wolframite-type NiMoO4 by GGA-PBEsol → volume of the conventional unit cell 122.9 Å³, number of atoms in the cell 12, volume per atom 10.24 Å³
monoclinic Se8S in C2, #5 by r2SCAN+rVV10 → volume of the conventional unit cell 480.1 Å³, number of atoms in the cell 18
triclinic C10H16I2N4S2Zn in P-1, #2 by r2SCAN+rVV10 → volume of the conventional unit cell 854.7 Å³, number of atoms in the cell 70
triclinic V2Se3 in P-1, #2 by r²SCAN (remark: not the ground state) → volume of the conventional unit cell (20 atoms) 402.9 Å³, volume per atom 20.14 Å³
MoSSe in P-6m2 by MACE-MPA-0+D3(BJ) (machine-learned potential) → volume of the conventional unit cell (Z = 2) 113.7 Å³
Mn3V2O8 in Cmce by r2SCAN+U → volume of the conventional unit cell 618.8 Å³, number of formula units Z 4
tetragonal ScTe in P4/nmm, #129 by r2SCAN+SOC → volume of the conventional unit cell (4 atoms) 102.5 Å³
hexagonal close-packed Pt by DFT-LDA → volume of the conventional unit cell (2 atoms) 29.65 Å³
In2Al3As4Bi in I-4m2 by r²SCAN → volume of the conventional unit cell (Z = 2) 534.0 Å³, volume per atom 26.70 Å³
cubic MgZnIn2F6 in Fm-3m, #225 by PET-MAD-S 1.6 (machine-learned potential) → volume of the conventional unit cell (40 atoms) 550.2 Å³, volume per atom 13.75 Å³
orthorhombic Sr4Cu2O4BrClI2 in Amm2, #38 by r²SCAN → volume of the conventional unit cell 605.0 Å³, number of formula units Z 2
orthorhombic BaCaF4 in Pnma, #62 by r²SCAN → volume of the conventional unit cell 355.0 Å³, number of formula units Z 4
orthorhombic Li3CuF6 in Pna21, #33 by GGA-PBE → volume of the conventional unit cell (Z = 4) 412.5 Å³, volume per atom 10.31 Å³
rhombohedral B4NPSb2 in R3m, #160 by GGA-PBEsol → volume of the conventional unit cell (hexagonal axes, 24 atoms) 322.6 Å³
orthorhombic K2TlI3 in Immm, #71 by DFT-LDA → volume of the conventional unit cell (Z = 2) 477.4 Å³
LiYS2 in Cm by r²SCAN → volume of the conventional unit cell (40 atoms) 827.6 Å³
Ta2CS2 in P3m1 by HSE06+D3 → volume of the conventional unit cell (5 atoms) 74.20 Å³
Sc2Ni in Fd-3m by r²SCAN → volume of the conventional unit cell 1756 Å³, number of formula units Z 32
In3Zr4SnTe4 in P-42m by r²SCAN → volume of the conventional unit cell (Z = 1) 292.1 Å³
Si4Ge3C in Pm by GGA-PBEsol → volume of the conventional unit cell 146.7 Å³, number of atoms in the cell 8
orthorhombic K5Tl3O in Cmcm, #63 by r²SCAN → volume of the conventional unit cell (72 atoms) 2421 Å³, volume per atom 33.63 Å³
orthorhombic NbCoB2 in Pnma, #62 by r2SCAN+rVV10 → volume of the conventional unit cell 151.0 Å³, number of atoms in the cell 16, volume per atom 9.440 Å³
NaLaSe2 in R-3m by r2SCAN+rVV10 → volume of the conventional unit cell (hexagonal axes, Z = 3) 336.5 Å³
B3PAsSb in Imm2 by PET-MAD-S 1.6 (machine-learned potential) → volume of the conventional unit cell 171.6 Å³, number of formula units Z 2, volume per atom 14.30 Å³
PrNi2Si2 in I4/mmm by r2SCAN+rVV10 → volume of the conventional unit cell (Z = 2) 154.3 Å³, volume per atom 15.43 Å³
tetragonal Zr2PtGe2 in P4/mbm, #127 by r²SCAN → volume of the conventional unit cell (10 atoms) 177.9 Å³, volume per atom 17.79 Å³
orthorhombic Cd2SeSO8 in Amm2, #38 by CHGNet 0.3.0+D3(BJ) (machine-learned potential) → volume of the conventional unit cell 330.5 Å³, number of atoms in the cell 24, volume per atom 13.77 Å³
tetragonal Ba3ZrTi2Se9 in P4mm, #99 by SevenNet-0 (machine-learned potential) → volume of the conventional unit cell (Z = 1) 420.2 Å³
trigonal KSnSb in P3m1, #156 by HSE → volume of the conventional unit cell 110.9 Å³, number of formula units Z 1, volume per atom 36.98 Å³
orthorhombic Sr3CrN4 in Pbca, #61 by r²SCAN → volume of the conventional unit cell 1092 Å³, number of atoms in the cell 64, volume per atom 17.06 Å³
tetragonal Rh2CuSn in P4/mmm, #123 by PET-OMat-S (machine-learned potential) → volume of the conventional unit cell 60.27 Å³, number of formula units Z 1
tetragonal PtAl3 in P4/mmm, #123 by PET-OMat-S (machine-learned potential) → volume of the conventional unit cell (4 atoms) 62.25 Å³, volume per atom 15.56 Å³